Crystal & Symmetry & Theory & Remark & Result \\
\hline
CsAsF4 & P21 & PBE0 & - & cell volume (Z = 2) 266.2 Å³ \\
orthorhombic TiHfS4 & Pmmn & GGA-PBEsol & - & cell volume 263.2 Å³; number of atoms in the cell 12 \\
orthorhombic GaNi2Ta2 & Cmmm & r²SCAN & - & cell volume (Z = 2) 140.8 Å³; volume per atom 14.08 Å³ \\
cubic LaMg2Ca & Fm-3m & r²SCAN & - & cell volume (Z = 4) 502.6 Å³ \\
tetragonal WZrC2 & P4/mmm & r²SCAN & - & cell volume (4 atoms) 45.96 Å³ \\
orthorhombic P4S3Br2 & Pmn21 & r2SCAN+D4 & - & cell volume 498.2 Å³; number of formula units Z 2 \\
Co2AgSi2 & P4/mbm & MACE-MPA-0 (machine-learned potential) & - & cell volume 122.9 Å³; number of atoms in the cell 10 \\
monoclinic InBi8Y7Ca8Se32 & C2/m & HSEsol & - & cell volume 3117 Å³; number of formula units Z 2 \\
tetragonal Mo4GaLi2Rb3O16 & I-42d & r2SCAN+U & - & cell volume (104 atoms) 1666 Å³; volume per atom 16.02 Å³ \\
RaF2 & Fm-3m & r²SCAN & - & cell volume 261.0 Å³; number of formula units Z 4; volume per atom 21.75 Å³ \\
orthorhombic AgCu5 & Cmmm & r²SCAN & - & cell volume (Z = 2) 149.3 Å³ \\
monoclinic ScAsSe3 & P21/m & r²SCAN & - & cell volume 248.7 Å³; number of formula units Z 2 \\
tetragonal SnCaK2Te4 & I-42m & r2SCAN+rVV10 & - & cell volume (16 atoms) 563.0 Å³ \\
cubic In16Co6RhZr6 & Fm-3m & GGA-PBE & - & cell volume 2238 Å³; number of atoms in the cell 116 \\
tetragonal Se3S5 & I4/mmm & GGA-PBE & - & cell volume (Z = 2) 309.3 Å³; volume per atom 19.33 Å³ \\
monoclinic V2OH2F2 & C2/c & PET-OMat-S (machine-learned potential) & - & cell volume (28 atoms) 328.8 Å³; volume per atom 11.74 Å³ \\
cubic HgMg3Sr4 & Im-3m & r²SCAN & - & cell volume 563.7 Å³; number of formula units Z 2; volume per atom 35.23 Å³ \\
Ag2BeSiSe2S2 & C2 & r2SCAN+rVV10 & - & cell volume 325.3 Å³; number of atoms in the cell 16 \\
orthorhombic BiNb2HfH & Ama2 & r²SCAN & - & cell volume (Z = 4) 332.4 Å³ \\
tetragonal Zr2Cu & - & PET-OMAD-S (machine-learned potential) & - & cell volume 112.4 Å³; number of formula units Z 2; volume per atom 18.73 Å³ \\
monoclinic Au2Br3Cl & Pm & BEEF-vdW & doubtful: it relaxed to a cell whose proportions differ from the given one's by over 8% & cell volume 202.0 Å³; number of formula units Z 1 \\
tetragonal Be2CaN2 & I4/mcm & LAK & - & cell volume 212.3 Å³; number of formula units Z 4; volume per atom 10.62 Å³ \\
orthorhombic AlCa2 & Pnma & r²SCAN & - & cell volume 367.3 Å³; number of formula units Z 4; volume per atom 30.61 Å³ \\
Ga2O3 & Pbcn & r2SCAN-L & - & cell volume 190.8 Å³; number of atoms in the cell 20; volume per atom 9.539 Å³ \\
cubic Al3Li3SiCl16 & P-43n & r²SCAN & - & cell volume 1255 Å³; number of formula units Z 2 \\
orthorhombic Al2CuBO6 & Pnma & r2SCAN+U & - & cell volume 341.6 Å³; number of atoms in the cell 40; volume per atom 8.540 Å³ \\
tetragonal Al3NiRu2 & P4/mmm & GGA-PBEsol & - & cell volume 76.50 Å³; number of formula units Z 1 \\
monoclinic AlGa2N2P & C2 & r²SCAN & - & cell volume (12 atoms) 165.6 Å³ \\
Mn2Ni4ZnGe & C2/m & MACE-MPA-0 (machine-learned potential) & - & cell volume 194.2 Å³; number of formula units Z 2; volume per atom 12.13 Å³ \\
Ta6Cu8Be15 & Fm-3m & r²SCAN & - & cell volume (Z = 4) 1246 Å³ \\
orthorhombic ZnSnCd2O4 & Amm2 & PBE+D3(BJ) & - & cell volume (16 atoms) 221.9 Å³ \\
U2PN2 & P-3m1 & SevenNet-0 (machine-learned potential) & - & cell volume (Z = 1) 81.13 Å³ \\